Formula	Symmetry	Method	Theoretical energy gap [eV]
CuHg2GaS4	I-4	DFT (r2SCAN)	0.18